GeBr₂ (germanium dibromide) [P2₁/m, No. 11], carriers: electrons by full matrix elements in PBEsol, on HSE06's bands → electron mobility from full matrix elements 80 cm²/(V s)
hexagonal barium zirconium selenide by r2SCAN+rVV10 → quadrupole coupling size (Zr) 23.3 MHz, highest NQR line (Zr) 6.99 MHz, field gradient Vzz (Se) -2.67 ×10²¹ V/m², field gradient's asymmetry (Se) 0.32
TiAl(101) on Pt2Si(101) (ThH2 structure) by r2SCAN+rVV10 (remark: this method failed its lab check) → work of separation 3.53 J/m², work of adhesion (at most twice the metal's surface energy) 3.53 J/m², contact angle 44 degrees
CuZn₂AlS₄ [I-42m, No. 121] by hybrid DFT (HSE06) → lattice thermal conductivity along a at 300 K by the Boltzmann equation in HSE06 10.86 W/(m K), lattice thermal conductivity along b at 300 K by the Boltzmann equation in HSE06 10.86 W/(m K), lattice thermal conductivity along c at 300 K by the Boltzmann equation in HSE06 11.52 W/(m K), free path beyond which half of the heat is carried at 300 K by the Boltzmann equation in HSE06 239.6 nm, mean lattice thermal conductivity with one isotope of each element at 300 K by the Boltzmann equation in HSE06 11.21 W/(m K), share of the heat-carrying phonons' scattering that is by four-phonon collisions in HSE06 at 300 K 13.1 %